{"formula": "C12F8AuN5O3", "sg": "C2, #5", "xc": "rVV10", "unit cell volume (58 atoms) [Å³]": 766.6, "volume per atom [Å³]": 13.22}
{"formula": "C2H16N2Na4O16P4Zn", "sg": "P-1, #2", "xc": "r²SCAN+rVV10", "unit cell volume (Z = 1) [Å³]": 409.5}
{"formula": "CuGe2", "sg": "I4/mmm", "xc": "GGA-PBEsol", "unit cell volume [Å³]": 95.95, "number of formula units Z": 2, "volume per atom [Å³]": 15.99}
{"formula": "Al4SbAs3", "sg": "P-43m", "xc": "GGA-PBEsol", "unit cell volume (8 atoms) [Å³]": 194.7}
{"formula": "FrAuI3", "sg": "I4/mmm", "xc": "r²SCAN+rVV10", "unit cell volume [Å³]": 819.8, "number of atoms in the cell": 20}
{"formula": "AlYLu2O6", "sg": "R32, #155", "xc": "PW91", "unit cell volume (hexagonal axes) [Å³]": 410.6, "number of formula units Z": 3, "volume per atom [Å³]": 13.69}
{"formula": "TaTi3C4", "sg": "Pm-3m", "xc": "GGA-PBEsol", "unit cell volume [Å³]": 81.52, "number of formula units Z": 1}
{"formula": "PdPtCu6", "sg": "Fm-3m, #225", "xc": "GGA-PBE", "unit cell volume (32 atoms) [Å³]": 413.0, "volume per atom [Å³]": 12.90}
{"formula": "ordered Hf1.5Zr2.5CN3", "sg": "Pm, #6", "xc": "r²SCAN", "unit cell volume [Å³]": 193.8, "number of atoms in the cell": 16}
{"formula": "InB4P5", "sg": "Imm2", "xc": "GFN1-xTB (tight binding)", "remark": "doubtful: it relaxed to a cell whose proportions differ from the given one's by over 8%", "unit cell volume [Å³]": 279.5, "number of formula units Z": 2}
{"formula": "Y8MgSc18N27", "sg": "P-3m1", "xc": "r²SCANh", "unit cell volume (Z = 1) [Å³]": 663.1}
{"formula": "NbNi2Al3", "sg": "P4/mmm, #123", "xc": "GGA-PBEsol", "unit cell volume [Å³]": 79.34, "number of atoms in the cell": 6, "volume per atom [Å³]": 13.22}
{"formula": "Na2CdPb", "sg": "Fm-3m, #225", "xc": "r²SCAN", "unit cell volume [Å³]": 415.7, "number of formula units Z": 4}
{"formula": "Li3PS3", "sg": "R3m", "xc": "GGA-PBEsol", "unit cell volume (hexagonal axes) [Å³]": 373.6, "number of formula units Z": 3}
{"formula": "Co3Ga2Ge", "sg": "Cmmm", "xc": "r²SCAN", "unit cell volume [Å³]": 140.4, "number of atoms in the cell": 12}
{"formula": "LuHgIn", "sg": "P63mc, #186", "xc": "GGA-PBEsol", "unit cell volume [Å³]": 139.0, "number of formula units Z": 2}